DFT results

r2SCAN+rVV10 gives a thallium(0001) contact to ML gallium selenide an ideal work of separation (unrelaxed) of 0.345 J m⁻², an equilibrium interlayer distance deq of 3.26 Å, a work function Φ of the contact of 3.56 eV and a vacuum level shift on adding the 2D layer of 0.236 eV.
r2SCAN gives GeNa2O4Zn in Pc a vibrational Helmholtz free energy at 50 K of 62 meV/atom, a vibrational Helmholtz free energy at 100 K of 60 meV/atom, a vibrational Helmholtz free energy at 200 K of 50 meV/atom, a vibrational Helmholtz free energy at 298 K of 31 meV/atom, a vibrational Helmholtz free energy at 600 K of -62 meV/atom and a vibrational Helmholtz free energy at 1000 K of -242 meV/atom.
PBEsol predicts that C2MoV in P3m1 (superlattice, 4/4 stacking) (remark: doubtful) has a maximum local spin moment of 0.000 μB and a spin polarization P close to the Fermi level of 2.53 %.
r2SCAN gives GaMgZn3 in P21/m a Ga quadrupolar coupling magnitude of 18.4 MHz and a maximum gallium nuclear quadrupole resonance (NQR) frequency of 10.5 MHz.
r2SCAN+U predicts that BaSr7Co2Fe6O24 in Amm2 has a Ba 5d PDOS at EF (states/eV/Ba atom) of 0.004, a Sr 4d PDOS at EF (states/eV/Sr atom) of 0.004, a Co 3d PDOS at EF (states/eV/Co atom) of 0.12, a Fe 3d PDOS at EF (states/eV/Fe atom) of 0.083 and an O 2p PDOS at EF (states/eV/O atom) of 0.19.
AK13 gives LuNbO4 in P4/nbm a ⟨ε∞⟩ of 4.609, a long-wavelength index of refraction (isotropic average) of 2.147 and a ne − no of 0.066.
r2SCAN gives GaGe3La4 in Pmm2 a Bader partial charge averaged over La sites of 1.25 e, a Bader partial charge averaged over Ga sites of -1.04 e and a Bader partial charge averaged over Ge sites of -1.31 e.
r2SCAN gives dimolybdenum carbide in R-3m an interband contribution to ε2 at 3 eV of 22 and an interband contribution to ε2 at 5 eV of 14.
r2SCAN+rVV10 predicts that LiUPuS4 in Imma has an energy above the convex hull of 90 meV/atom, a cohesive energy of 5.17 eV atom⁻¹, a mass per unit volume of 5.64 g/cm^3 and a formation energy E_f calculated with spin–orbit coupling (SOC) of -1.795 eV atom⁻¹.
r2SCAN+rVV10 predicts that CaAl2Si2-type As2BaCd2 has a stiffness coefficient c11 of 101 GPa, a stiffness coefficient c12 of 31.5 GPa, a stiffness coefficient c13 of 30.6 GPa, a stiffness coefficient c33 of 89.9 GPa, a stiffness coefficient c44 of 26.9 GPa and a stiffness coefficient c14 of 5.7 GPa.
r2SCAN with HSE06's shift gives a-Hf-Al-O (cation ratio Hf:Al = 60:40) (remark: a learned potential made the glass) a calculated optical band gap (Tauc) of 5.596 eV and a RI at 633 nm of 1.982.
r2SCAN predicts that the Ca2F8LaNa(111) surface in I4/mmm has an E_surf of 0.58 J m⁻².
r2SCAN predicts that Mg2Ni2Ga in C2/c has a bulk modulus of 89 GPa.
HSE06 with r2SCAN's spin-orbit shift predicts that monolayer cadmium chloride stacked on monolayer In2Se3-up has a calculated bandgap of the bottom layer of 1.50 eV and a calculated bandgap of the top layer of 5.39 eV.
HSE12 predicts that AlPtTa in F-43m has a calculated bandgap of 1.43 eV.
r2SCAN gives Cu7Ga3Li2 in I4/mmm a bulk modulus of 114 GPa.
r2SCAN gives C2MgSc4Sn in P-6m2 a calculated bandgap of 0.00 eV.
r2SCAN gives C2Mo2N4NbTa3 in P3m1 a magnetic moment of 0.00 μ_B/atom.
r2SCAN predicts that BaZnB2O5 in C2 (remark: without LO-TO splitting) has a highest-frequency Γ mode without LO–TO splitting of 1349 cm⁻¹.
r2SCAN predicts that Pt2Rh7 in P-31m has a bulk resistivity times mean free path along the axis where the product is largest of 4.43 ×10⁻¹⁶ Ω m².
HSE06 predicts that the BiCa2O4(111) surface in Fd-3m (terminated by half a layer of Ca, with Bi beneath, from the bulk band edges) has an E_vac − E_CBM of 2.97 eV.
rVV10 gives CoIr4Pd3Sr8 in R3m a density of states N(E) averaged over approximately EF ± 0.4 eV of 0.761 states/eV per atom, a spin polarization P close to the Fermi level of -15.33 % and a maximum local spin moment of 1.362 μB.
r2SCAN+SOC predicts that electrons in TaTc in Pm-3m (remark: The undoped crystal's own electrons and holes change the coefficient by 10 μV/K or more up to 10²¹ per cm³ at 300 K, up to 10²¹ at 600 K and up to 10²¹ at 900 K, and the second set's often at heavier doping and lower temperature too. Those values, of which some even have their sign reversed, hang on the overlap, and on giving electrons and holes the same relaxation time. HSE06 gives these bands no gap) has a thermopower S with 1e+18 carriers/cm³ at 600 K of 6 μV/K, a thermopower S with 1e+19 carriers/cm³ at 600 K of 6 μV/K, a thermopower S with 1e+20 carriers/cm³ at 600 K of 6 μV/K and a thermopower S with 1e+21 carriers/cm³ at 600 K of 5 μV/K.
r2SCAN+rVV10 predicts that PuRa2S6 in P42/nmc has a calculated smallest direct band-gap energy Eg,dir of 0.77 eV.